Simulation summary

Calculations on Y3C2Sb (P63/mmc) with r2SCAN meta-GGA yield a field gradient Vzz (C) of -0.15 ×10²¹ V/m², a field gradient's asymmetry (C) of 0.00, a field gradient Vzz (Sb) of -45.0 ×10²¹ V/m², a field gradient's asymmetry (Sb) of 0.00, a quadrupole coupling size (Sb) of 591 MHz and a highest NQR line (Sb) of 177 MHz.
With r2SCAN meta-GGA, we obtain for BaIn$_{4}$Sn$_{3}$ (P4/mmm, tetragonal) a nearest neighbours (Sn–Sn) of 2.87 Å, a nearest neighbours (In–In) of 2.96 Å, a nearest neighbours (In–Sn) of 2.99 Å and a nearest neighbours (Ba–In) of 3.77 Å.
Calculations on Cr$_{3}$Pt$_{5}$ (Cmmm, orthorhombic) with r2SCAN meta-GGA yield a shear modulus of 111 GPa and a Young's modulus of 283 GPa.
Calculations on tetragonal sodium thiophosphate with r2SCAN shifted to the HSE06 gap yield a refractive index at long wavelengths of 2.03, an electronic permittivity of 4.12, a refractive index at 589 nm of 2.09, a birefringence at long wavelengths of 0.010, a birefringence at 589 nm of 0.011 and a Abbe number of 23.
Calculations on FeInSi$_{2}$ (Cmcm, orthorhombic) with SevenNet-0 (machine-learned potential) (remark: doubtful: it relaxed to a cell whose proportions differ from the given one's by over 8%) yield a formation energy of -0.19 eV/atom.
With r2SCAN meta-GGA, we obtain for Ni$_{9}$GaAs$_{2}$ (P4/mmm, tetragonal) a reflectance (450 nm) of 55 %, a reflectance (550 nm) of 67 %, a reflectance (633 nm) of 72 % and a reflectance (650 nm) of 72 %.
Calculations on YAg(SeO4)2 (R-3) with r2SCAN shifted to the HSE06 gap yield a refractive index at long wavelengths of 1.79, an electronic permittivity of 3.19, a refractive index at 589 nm of 1.81, a birefringence at long wavelengths of 0.022, a birefringence at 589 nm of 0.023 and a Abbe number of 49.
With r2SCAN+rVV10 with HSE06 band edges, we obtain for a vanadium interstitial in α-vanadium pentoxide (Pmmn, orthorhombic) (remark: further charges may be stable) an emission width at 300 K (electron capture at charge +4) of 0.45 eV.